Computed values

1. cubic Ti2C(100) on top of cubic NiMnSb(100): r2SCAN+rVV10 work of separation 3.65 J/m², shortest distance across 1.86 Å, contact potential 0.21 eV
2. LaIrIn4 (Pmma): PET-OMAD-S (machine-learned potential) energy of formation -0.44 eV/atom
3. trigonal Sb2SrZn2(10-11) slab (P-3m1, trigonal), Zn termination above Sb: r2SCAN+rVV10 outer atoms move out from slab middle (Zn) -0.77 Å
4. orthorhombic NbPtTa6 (Amm2, orthorhombic): r²SCAN field gradient Vzz (Nb) 1.19 ×10²¹ V/m², quadrupole coupling size (Nb) 9.21 MHz, highest NQR line (Nb) 1.49 MHz
5. monoclinic LiO4Os (P2/c, monoclinic): r²SCAN reflectance (450 nm) 28 %, reflectance (550 nm) 20 %, reflectance (633 nm) 13 %, reflectance (650 nm) 11 %
6. monoclinic Cl6InSnTi (C2, monoclinic): HSE06 sizes of the largest moments within atomic spheres (Ti) 0.82 μB
7. SrPuO3 (Pnma): r2SCAN shifted to the HSE06 gap theoretical onset above band gap 0.24 eV, onset of direct absorption at 10 per μm 3.15 eV, direct absorption at 589 nm 0.00 per μm, efficiency of an ideal solar cell 0.5 μm thick by direct absorption 6.5 %
8. monoclinic AgNb2Te4 (Pm, monoclinic): r2SCAN+rVV10 energy of formation -0.45 eV/atom
9. trigonal AgF6NiRb (P312, trigonal): r2SCAN+U net moment 0.00 μB/atom
10. tetragonal Cd4SSeTe2 (I-42m, tetragonal): HSE06 with spin–orbit coupling undoped Seebeck coefficient (a, 600 K) -619 μV/K, undoped Seebeck coefficient (a, 900 K) -423 μV/K, undoped Seebeck coefficient (c, 600 K) -787 μV/K, undoped Seebeck coefficient (c, 900 K) -527 μV/K
11. CaAuAl4Ge2 (R-3m): GGA-PBEsol (remark: without LO-TO splitting) top optical phonon 310 cm-1
12. orthorhombic AlCo6Hf5 (Immm, orthorhombic): r²SCAN field gradient Vzz (Al) -0.41 ×10²¹ V/m², field gradient's asymmetry (Al) 0.62, quadrupole coupling size (Al) 1.44 MHz, highest NQR line (Al) 0.406 MHz
13. cubic Cd3In (Pm-3m, cubic): r2SCAN+rVV10, from the Fermi surface mean plasma frequency 9.67 eV
14. hexagonal CSi5 (P-6m2, hexagonal): GFN1-xTB (tight binding) lowest optical phonon at the zone centre (negative if imaginary) 58.37 cm⁻¹
15. BaGa2SiSe6 (P1): r2SCAN+rVV10 isochoric specific heat at 298 K 0.298 J/(g K)
16. monoclinic Br2F4ReTl2 (C2/m, monoclinic): r2SCAN+rVV10 nearest neighbours (Re–F) 1.96 Å, nearest neighbours (Re–Br) 2.52 Å, nearest neighbours (Tl–F) 2.81 Å
17. orthorhombic Al2BaCu5 (Immm, orthorhombic): r²SCAN width of hyperbolic range 0.00 eV, mean interband ε2 from 800 to 2500 nm 48
18. monoclinic Cd3Co2LiS13TlZn7 (Cm, monoclinic): r²SCAN theoretical least direct gap 1.21 eV
19. trigonal GaLaO6Te(10-12) slab (P-31c, trigonal), 2 O termination above 2 O and GaTe, from the bulk band edges: r²SCAN surface ionization energy 7.63 eV
20. amorphous 65TiO2·35HfO2: r2SCAN+rVV10 (remark: a learned potential made the glass) density 6.01 g/cm³
21. orthorhombic Ba2NO3P (Pnma, orthorhombic): r²SCAN highest phonon frequency 1110 cm-1, highest longitudinal phonon frequency at gamma 1110 cm-1, mean phonon frequency 375 cm-1, Debye temperature of the mean phonon frequency 719 K, widest phonon gap 294 cm-1, zero point energy 69.7 meV/atom
22. La3CuAl3Sn2 (P-62m): r²SCAN states at the Fermi level per eV per atom of its element (La 5d) 0.64, states at the Fermi level per eV per atom of its element (La 4f) 0.072, states at the Fermi level per eV per atom of its element (Cu 3d) 0.16, states at the Fermi level per eV per atom of its element (Al 3p) 0.24, states at the Fermi level per eV per atom of its element (Sn 5s) 0.013, states at the Fermi level per eV per atom of its element (Sn 5p) 0.33
23. LaMgCuP2 (P3m1): r²SCAN rms displacement along one axis at 298 K (La) 0.077 Å, rms displacement along one axis at 298 K (Mg) 0.092 Å, rms displacement along one axis at 298 K (Cu) 0.121 Å, rms displacement along one axis at 298 K (P) 0.081 Å
24. TiTa3Cr8 (P3m1): r²SCAN states at Fermi level with spin-orbit coupling 0.67 per eV per atom, cohesive energy with spin-orbit coupling 4.53 eV/atom
25. C10H10Br4N2Zn (P21/c): rVV10 energy of formation -0.32 eV/atom
26. cubic AlPd3 (Fm-3m, cubic): MVS density of states within about 0.2 eV of the Fermi level 0.341 states/eV per atom, mean Fermi velocity 6.889 10⁵ m/s
27. tetragonal Ga2NaPt2 (P4/mbm, tetragonal): r²SCAN colour CIELAB (L*) 78, colour CIELAB (a*) 0.00, colour CIELAB (b*) 10, colour CIELAB (C*) 10
28. monoclinic SSe2Sn4Te (P2/m, monoclinic): HSE06 with spin–orbit coupling undoped conductivity over relaxation time (third, 300 K) 11 ×10¹⁸ per Ω m s, undoped conductivity over relaxation time (third, 600 K) 13 ×10¹⁸ per Ω m s, undoped conductivity over relaxation time (third, 900 K) 17 ×10¹⁸ per Ω m s
29. orthorhombic NiSn2 (Cmce, orthorhombic): r²SCAN resistivity times mean free path along worst axis 21.4 ×10⁻¹⁶ Ω m²
30. orthorhombic AlO5ScSr2 (Cmc21, orthorhombic), at a temperature of 300 K: r²SCAN median free path (heat carriers) 22 nm, median speed (heat carriers) 2.9 km/s, median lifetime (heat carriers) 7.6 ps
31. Sn3Te2Se (P-3m1): r2SCAN+rVV10 bulk modulus 50 GPa
32. orthorhombic AgAs6LiSi3Sn2 (I222, orthorhombic), temperature: 300, bands: hse06, carriers: holes, doping: 19: phonons at Γ and the response to a field (r2SCAN+rVV10) static permittivity, as AMSET was given it 15.9, polar phonon's effective energy 22 meV